- Zr2BS (space group R-3m), spin-orbit: if heavy: anisotropic Eliashberg theory in r²SCAN superconducting temperature by anisotropic Eliashberg theory in r2SCAN, with any correction for spin-orbit coupling 0.3 K